According to r2SCAN, ZrRuZn4 [Cmcm] has a unit cell volume of 374.2 Å³, a number of atoms in the cell of 24 and a volume per atom of 15.59 Å³.
At the r2SCAN level, Li7N2Br [Cmmm, orthorhombic] shows a unit cell volume of 261.6 Å³ and a number of atoms in the cell of 20.
According to SevenNet-0 (machine-learned potential), Ca3PbGe2O8 [C2] has a unit cell volume (Z = 2) of 420.6 Å³ and a volume per atom of 15.02 Å³.
According to r2SCAN, half-Heusler HfNiSn [F-43m, cubic] has a unit cell volume of 224.4 Å³ and a number of atoms in the cell of 12.
According to SevenNet-0+D3(BJ) (machine-learned potential), B1 CaTe has a unit cell volume (8 atoms) of 250.5 Å³.
At the PBE+D3 level, α-Sb5O7I shows a unit cell volume (Z = 4) of 979.2 Å³.
According to r2SCAN+rVV10, KLu5Se8 [C2/m] has a unit cell volume (Z = 2) of 778.7 Å³.
According to PBEsol, PdPtAs4 [P-1, triclinic] has a unit cell volume (Z = 1) of 116.7 Å³ and a volume per atom of 19.45 Å³.
At the PBEsol level, ordered Zr0.25Ti0.75Si [Pmmm, orthorhombic] shows a unit cell volume (8 atoms) of 120.0 Å³.
According to r2SCAN+SOC, IrRh6Zn [P4/mmm, tetragonal] has a unit cell volume (8 atoms) of 110.1 Å³.
At the r2SCAN+U level, CsCeF4 [Pnma] shows a unit cell volume (Z = 4) of 427.2 Å³ and a volume per atom of 17.80 Å³.
According to r2SCAN, Y5Mo2S12 [C2/m, monoclinic] has a unit cell volume of 865.3 Å³ and a number of formula units Z of 2.
At the r2SCAN+rVV10 level, AgCu2ThCl8 [P-1, triclinic] shows a unit cell volume (Z = 1) of 302.3 Å³.
According to r2SCAN, InF3 [R-3c] has a unit cell volume (hexagonal axes) of 354.0 Å³, a number of atoms in the cell of 24 and a volume per atom of 14.75 Å³.
At the r2SCAN+U+rVV10 level, V2IClF4 [Pmma] shows a unit cell volume of 303.7 Å³, a number of atoms in the cell of 16 and a volume per atom of 18.98 Å³.
According to r2SCAN, Mo2Ru [I4/mmm, tetragonal] has a unit cell volume of 91.21 Å³ and a number of atoms in the cell of 6.